Calculated properties

ThMn12-type Be$_{12}$Ti was studied in revTPSS, where its volume of the conventional unit cell equals 221.0 Å³ and its number of atoms in the cell equals 26.
Within r2SCAN, cubic AgRh$_2$Sn [Fm$\bar{3}$m] is found to have a unit cell volume (16 atoms) of 253.8 Å³.